BaCdSn2Se4 [C2/m]; PET-OMat-S (machine-learned potential); GH 12.23 GPa; Young's modulus (Voigt–Reuss–Hill average) 31.29 GPa; νH 0.279; aggregate compressional wave velocity VP 2.688 km s⁻¹; transverse sound velocity vt of the polycrystalline aggregate 1.487 km s⁻¹; elastic-constant Debye temperature TD 158.5 K
tetragonal GaAsS4 [I-4], on the lattice of InAsS4; GGA-PBEsol; GH 11.64 GPa; Young's modulus (Voigt–Reuss–Hill average) 27.03 GPa; C11 26.90 GPa; C12 -3.45 GPa; C13 13.58 GPa
orthorhombic SnSi3C2Ge2 [Pmm2]; SevenNet-0 (machine-learned potential) (remark: doubtful: it relaxed to a cell whose proportions differ from the given one's by over 8%); GH 31.43 GPa; Young's modulus (Voigt–Reuss–Hill average) 84.70 GPa; νH 0.347; aggregate compressional wave velocity VP 5.327 km s⁻¹; transverse sound velocity vt of the polycrystalline aggregate 2.576 km s⁻¹; elastic-constant Debye temperature TD 339.9 K
rhombohedral Ga7P3As3Sb [R3m]; MACE-MPA-0 (machine-learned potential); GH 35.23 GPa; Young's modulus (Voigt–Reuss–Hill average) 90.04 GPa; C11 117.5 GPa; C12 42.43 GPa; C13 38.87 GPa; C33 133.5 GPa
trigonal TlAgGeCl6 [P312]; SevenNet-l3i5 (machine-learned potential); GH 3.52 GPa; Young's modulus (Voigt–Reuss–Hill average) 9.88 GPa; C11 29.80 GPa; C12 21.27 GPa; C13 12.29 GPa; C33 17.68 GPa
orthorhombic InCr5V6 [Immm]; GGA-PBEsol; GH 53.01 GPa; Young's modulus (Voigt–Reuss–Hill average) 146.9 GPa; νH 0.386; aggregate compressional wave velocity VP 6.196 km s⁻¹; transverse sound velocity vt of the polycrystalline aggregate 2.673 km s⁻¹; elastic-constant Debye temperature TD 385.5 K
orthorhombic AgLaCaSSe2 [Cmcm]; r2SCAN meta-GGA; GH 15.84 GPa; Young's modulus (Voigt–Reuss–Hill average) 42.96 GPa; νH 0.356; aggregate compressional wave velocity VP 3.686 km s⁻¹; transverse sound velocity vt of the polycrystalline aggregate 1.743 km s⁻¹
Sr3TiGeO7 [I4mm]; MACE-MPA-0+D3(BJ) (machine-learned potential); GH 87.79 GPa; Young's modulus (Voigt–Reuss–Hill average) 218.9 GPa; C11 259.5 GPa; C12 76.03 GPa; C13 90.88 GPa; C33 261.5 GPa